Simulation summary

| formula | space group | case | theory | remark | defect formation energy [eV] |
|---|---|---|---|---|---|
| Zr2TiNb3N6 | P3m1 | neutral Ti_{Nb} center (site 2 of 3), 48-site supercell, all Δμ = 0 relative to the elemental phases | r2SCAN+SOC | - | -0.8 |
| Ti3SiN | Cmcm | neutral Ti vacancy, site 4c at 0 0.05 0.25, Ti-rich | r²SCAN | - | 3.6 |
| Zr4Ru | I4/m | neutral Zr vacancy, 25-atom cell, Ru-rich | r2SCAN+rVV10 | doubtful: it includes the strain energy of another functional's geometry | 2.4 |
| Na2ZrSe3 | C2/m | neutral V_{Zr} center, Zr-rich limit | r²SCAN | - | 7.0 |
| Ca2Zn4AlGe3 | P-4m2 | neutral Al interstitial, 40-atom cell, from the pure elements | PET-MAD-S 1.6 (machine-learned potential) | doubtful: a label or description may not fit the structure that was computed | 2.5 |
| Ti3AuAl2 | P4/mmm | neutral H_{i} center, 24-site supercell, all Δμ = 0 relative to the elemental phases | rSCAN | doubtful: it includes the strain energy of another functional's geometry | -0.2 |
| ZnCN2 (zinc carbodiimide) | R-3m | neutral F_{i} center, 32-site supercell, all Δμ = 0 relative to the elemental phases | r²SCAN | doubtful | 0.5 |
| L12 PdCu3 | Pm-3m | neutral V_{Pd} center, Pd-rich limit | r²SCAN | - | 1.8 |
| SrYCuS3 | Cmcm | neutral V_{Cu} center, 36-site supercell, all Δμ = 0 relative to the elemental phases | r²SCAN | - | 1.2 |
| Ba3LaRu2O9 | P63/mmc | neutral Ru_{i} center, 30-site supercell, all Δμ = 0 relative to the elemental phases | GGA-PBEsol | - | 3.2 |
| LaHg2Tl | Fm-3m | neutral Tl_{La} center, 32-site supercell, all Δμ = 0 relative to the elemental phases | r²SCAN | - | 1.8 |
| BaPtAl2 | Cmcm | neutral Ba vacancy, 32-atom cell, from the pure elements | r2SCAN+SOC | - | 2.4 |
| FeCo5Ge3 | P63/mcm | neutral Ge_{Co} center (14-fold site), 36-site supercell, all Δμ = 0 relative to the elemental phases | GGA-PBEsol | doubtful: the cells may differ in a second way, such as a distortion that only some of them made, so their differences needn't come from the stated change | 0.6 |
| LaMn4Se8 | R-3m | neutral Mn vacancy (site 2 of 2), 26-atom cell, from the pure elements | GGA-PBEsol | - | 2.1 |
| Ga3Al5P2As6 | R3m | neutral V_{Ga} center (site 1 of 3), 48-site supercell, all Δμ = 0 relative to the elemental phases | PET-OMAD-S (machine-learned potential) | - | 3.2 |
| Ta2W3Mo2 | C2/m | neutral V_{W} center (next to 2 Mo, 4 Ta and 2 W), 28-site supercell, all Δμ = 0 relative to the elemental phases | GGA-PBEsol | doubtful | 3.7 |
| RuRhPt2Al4 | P4mm | neutral V_{Pt} center (next to 8 Al, 5 Pt and 1 Ru), 32-site supercell, all Δμ = 0 relative to the elemental phases | SCAN | doubtful: it includes the strain energy of another functional's geometry | 2.2 |
| Sc3IrC4 | Immm | neutral V_{Sc} center, 2a position, fractional coordinates 0, 0, 0, scandium-rich environment | r²SCAN | - | 4.0 |
| ZrNi3Ge2 | P63/mmc | neutral Ni vacancy (7-fold site), 36-atom cell, from the pure elements | r2SCAN+rVV10 | - | 0.9 |
| HfZr3Bi4 | Pmmn | neutral Zr_{Hf} center, 32-site supercell, all Δμ = 0 relative to the elemental phases | HSE | doubtful: it includes the strain energy of another functional's geometry | -0.4 |
| Sr3Sc4O9 | R3 | neutral O vacancy, O-rich | r²SCAN | - | 6.6 |
| Zn6S5Se | C222 | neutral Se_{i} center, 24-site supercell, all Δμ = 0 relative to the elemental phases | GGA-PBEsol | - | 2.7 |
| Y4Al2O9 | P21/c | neutral Y vacancy (site 4 of 4), 60-atom cell, from the pure elements | GGA-PBEsol | - | 14.4 |
| Ca3Ir4Ge4 | I-43m | neutral Ge_{Ir} center, 33-site supercell, all Δμ = 0 relative to the elemental phases | r²SCAN | - | 1.6 |
| Zn4Se3Te | I-42m | neutral Te_{i} center, 32-site supercell, all Δμ = 0 relative to the elemental phases | DFT-LDA | doubtful: it includes the strain energy of another functional's geometry | 2.2 |
| YW4O12 | I4/mmm | neutral H_{i} center, 34-site supercell, all Δμ = 0 relative to the elemental phases | r²SCAN | doubtful: a missing or small moment may come from starting with too little spin, or none | 3.4 |
| MgLaRu | P31m | neutral V_{La} center, 27-site supercell, all Δμ = 0 relative to the elemental phases | r2SCAN+D3(BJ)-ATM | - | 3.7 |
| MoAl12 | Im-3 | neutral V_{Mo} center, Mo-rich limit | r²SCAN | - | 2.6 |
| Li7MgGa3Al4O15 | C2/m | neutral V_{Ga} center, Ga-rich limit | r²SCAN | - | 9.1 |
| Mg3Cu8In | Cm | neutral V_{Cu} center (site 6 of 6), 36-site supercell, all Δμ = 0 relative to the elemental phases | SevenNet-0 (machine-learned potential) | - | 0.8 |
| zinc aluminate spinel | - | neutral V_{Zn} center, Zn-rich limit | r²SCAN | - | 7.3 |
| Ba3In(BO3)3 | R-3 | neutral V_{In} center, In-rich growth, Wyckoff site 3b at x = 0, y = 0, z = 0.5 | r²SCAN | - | 8.3 |